First-principles data

Calculations on the cobalt platinum phosphide CoPtP (Pnma, no. 62) with r²SCAN yield a volume of the unit cell of 153.0 Å³, a number of atoms in the cell of 12 and a volume per atom of 12.75 Å³.

Calculations on W (Cccm, no. 66) with GFN1-xTB (tight binding) yield a unit cell volume of 208.2 Å³ and a number of atoms in the cell of 12.

Calculations on Ba4Ag2AsP (P2/m, no. 10) with GGA-PBEsol yield a unit cell volume of 298.3 Å³ and a number of formula units Z of 1.

With r²SCAN, we obtain for NaB2AsO6 (P-31c) a cell volume of 196.6 Å³ and a number of atoms in the cell of 20.

With GGA-PBEsol, we obtain for the Fe-Co-Pt-Ni compound Fe3CoPtNi5 (Pm, no. 6) a volume of the unit cell of 112.4 Å³, a number of atoms in the cell of 10 and a volume per atom of 11.24 Å³.

Calculations on Ba2Mn2Sb2O (P6_3/mmc, no. 194) with GGA-PBE yield a unit cell volume (14 atoms) of 391.8 Å³.

Calculations on In2B2AsSb3 (P-4m2, no. 115) with HSE yield a unit cell volume of 193.1 Å³ and a number of atoms in the cell of 8.

Calculations on the cesium strontium tin iodide Cs2SrSnI6 (P6_3/mmc, no. 194) with r²SCAN yield a volume of the unit cell (20 atoms) of 1061 Å³.

With r²SCAN, we obtain for the Ti-Hf-Ni-Pt compound TiHf5NiPt (Pmm2, no. 25) a conventional cell volume (Z = 1) of 148.3 Å³ and a volume per atom of 18.54 Å³.

Calculations on HfPt2S2Se4 (P3m1, no. 156) with r2SCAN+D3(BJ) yield a conventional cell volume (9 atoms) of 196.7 Å³ and a volume per atom of 21.85 Å³.

With r2SCAN+rVV10, we obtain for Rh2SbTe6 (Pbca, no. 61) a volume of the unit cell (36 atoms) of 928.1 Å³.

Calculations on Ca2SnGeO6 (Fm-3m, no. 225) with r²SCAN yield a volume of the unit cell (40 atoms) of 464.0 Å³ and a volume per atom of 11.60 Å³.

Calculations on the lanthanum vanadium oxide LaVO4 (I4_1/a, no. 88) with MACE-MPA-0 (machine-learned potential) yield a cell volume V of 331.7 Å³, a number of atoms in the cell of 24 and a volume per atom of 13.82 Å³.

Calculations on CdSnGeAsP (P1, no. 1) with HSE yield a unit-cell volume (Z = 1) of 120.4 Å³.

With r²SCAN, we obtain for the strontium lithium silver arsenide Sr4Li3AgAs4 (Imm2, no. 44) a unit cell volume of 577.2 Å³ and a number of atoms in the cell of 24.

With rVV10, we obtain for C4H12Br4FeN (F-43m, no. 216) a conventional cell volume of 1294 Å³, a number of atoms in the cell of 88 and a volume per atom of 14.71 Å³.